| Compound | Space group | Theory | Result |
|---|---|---|---|
| EuNbO4 | C2/c | r2SCAN | volume of the conventional unit cell (24 atoms) 306.7 Å³ |
| Zn₅Ni₃Co₂ | No. 20 | r2SCAN | volume of the conventional unit cell 485.2 Å³; number of atoms in the cell 40 |
| AgH₄WNTe₄ | No. 82 | HSE06+D3 | volume of the conventional unit cell 477.3 Å³; number of atoms in the cell 22 |
| Ni₂CoMo₂Si₄ | No. 164 | PBEsol | volume of the conventional unit cell (9 atoms) 123.3 Å³ |
| W₄RbCsO₁₂ | No. 216 | PET-OMAD-S (machine-learned potential) | volume of the conventional unit cell 1105 Å³; number of formula units Z 4 |
| CsRh4P12 | Im-3 | PBE | volume of the conventional unit cell (34 atoms) 548.1 Å³; volume per atom 16.12 Å³ |
| Ag3PuCl6 | R-3 | r²SCAN+rVV10 | volume of the conventional unit cell (hexagonal axes) 761.4 Å³; number of atoms in the cell 30 |
| BAs | No. 194 | LDA | volume of the conventional unit cell (4 atoms) 70.47 Å³ |
| IrRuNa₄O₆ | No. 5 | MACE-MPA-0+D3(BJ) (machine-learned potential) | volume of the conventional unit cell 272.9 Å³; number of atoms in the cell 24 |
| Zn₂MoTi₃ | No. 65 | r²SCAN+SOC | volume of the conventional unit cell 185.7 Å³; number of formula units Z 2 |
| Al₃GaInO₈ | No. 8 | r2SCAN | volume of the conventional unit cell 268.2 Å³; number of atoms in the cell 26 |
| BiS₂ | No. 12 | CHGNet 0.3.0+D3(BJ) (machine-learned potential) | volume of the conventional unit cell (24 atoms) 532.4 Å³ |
| Sb₂Si₂O₇ | No. 164 | r²SCAN+rVV10 | volume of the conventional unit cell (11 atoms) 190.0 Å³; volume per atom 17.27 Å³ |
| La5Si3 | P63/mcm | r2SCAN | volume of the conventional unit cell 482.9 Å³; number of formula units Z 2 |
| Ga₂BAs₂Sb | No. 44 | HSE06 | volume of the conventional unit cell (12 atoms) 253.2 Å³ |
| ZnSe | - | r2SCAN | volume of the conventional unit cell 182.1 Å³; number of atoms in the cell 8 |